First-principles data

[r2SCAN+rVV10] amorphous B51Si49 oxide (remark: a learned potential made the glass): S_vib(300 K) = 1.67 k_B per atom, zero-point vibrational energy = 117 meV/atom
[r2SCAN+rVV10] amorphous GeAsSbSe (atomic ratio Ge:As:Sb:Se = 23:18:18:41) (remark: a learned potential made the glass): S_vib(300 K) = 4.96 k_B per atom, zero-point vibrational energy = 25.8 meV/atom
[r2SCAN+rVV10] amorphous Si28.8Na9.1O62.1 (remark: a learned potential made the glass; the cells have voids): S_vib(300 K) = 1.95 k_B per atom, zero-point vibrational energy = 96.4 meV/atom
[r2SCAN+rVV10] amorphous Sn79Si13Zn8 oxide (remark: a learned potential made the glass): S_vib(300 K) = 2.31 k_B per atom, zero-point vibrational energy = 73.0 meV/atom
[r2SCAN+rVV10] amorphous Hf–Ba–O–N (30.5 at.% Hf, 11.3 at.% Ba, 29.7 at.% O and 28.5 at.% N) (remark: a learned potential made the glass): S_vib(300 K) = 2.90 k_B per atom, zero-point vibrational energy = 60.6 meV/atom
[r2SCAN+rVV10] amorphous Ga30.1Mg12.3O57.5 (remark: a learned potential made the glass): S_vib(300 K) = 2.21 k_B per atom, zero-point vibrational energy = 71.6 meV/atom
[r2SCAN+rVV10] amorphous La18.6Ti17.9O63.6 (remark: a learned potential made the glass): S_vib(300 K) = 2.59 k_B per atom, zero-point vibrational energy = 63.5 meV/atom
[r2SCAN+rVV10] amorphous SiN0.053 (density 2.368 g/cm³) (remark: a learned potential made the glass): S_vib(300 K) = 2.42 k_B per atom, zero-point vibrational energy = 61.8 meV/atom
[r2SCAN+rVV10] amorphous Si–Mg–B–Ca–O–N (22.3 at.% Si, 11.1 at.% Mg, 4.1 at.% B, 3.7 at.% Ca, 45.3 at.% O and 13.5 at.% N) (remark: a learned potential made the glass): S_vib(300 K) = 1.68 k_B per atom, zero-point vibrational energy = 98.0 meV/atom
[r2SCAN+rVV10] amorphous Si51P26Y23 oxide (remark: a learned potential made the glass): S_vib(300 K) = 1.89 k_B per atom, zero-point vibrational energy = 97.2 meV/atom
[r2SCAN+rVV10] amorphous Si27.5Al5.3Na2.9O64.3 (remark: a learned potential made the glass; the cells have voids): S_vib(300 K) = 1.77 k_B per atom, zero-point vibrational energy = 100 meV/atom
[r2SCAN+rVV10] amorphous GeSbSe (atomic ratio Ge:Sb:Se = 19:17:64) (remark: a learned potential made the glass): S_vib(300 K) = 5.05 k_B per atom, zero-point vibrational energy = 26.0 meV/atom